crystal	space group	system	functional	result	experimental value
AcPaS4	P4/mmm	-	r2SCAN+rVV10	effective mass of electrons 2.30 m_0	-
Sr₃MgO₄(211)	Amm2	-	DFT (r2SCAN)	E_surf 0.76 J m⁻²	-
lead tetroxide	P2₁/c	-	hybrid DFT (HSE06)	calculated VBM–CBM gap 2.71 eV	Pb3O4 (P42/mbc): band gap 2.1 eV (n-type)
Y₉Al₃SO₂	P-3m1	-	vdW-DF3-opt1	D(E) averaged from about 0.4 eV below to about 0.4 eV above EF 0.601 states/eV per atom	-
TmOI	P4/nmm	at 300 K	r2SCAN+rVV10	median vg of heat-carrying phonons along the κ_max direction 1.9 km/s; median lifetime of heat-carrying phonons along the direction of highest thermal conductivity 6.1 ps	-
Li₂AgNpCl₈	P-1	-	r2SCAN+rVV10 shifted to the HSE06 gap	calculated excess of the optical onset over the energy gap 0.27 eV; threshold energy for direct absorption of 10 per micrometer 1.89 eV; maximum theoretical PV efficiency for a 0.5-micrometer-thick absorber (direct absorption only) 17.2 %	-
IrRhAl6	C2/m	-	DFT (r2SCAN)	average distance d_avg from Ir to the 11 nearest atoms 2.660 Å; average distance d_avg from Rh to the 11 nearest atoms 2.655 Å	-
osmium tetraoxide	C2/c	-	DFT (r2SCAN)	r2SCAN-calculated gap in the absence of spin-orbit effects 3.63 eV	-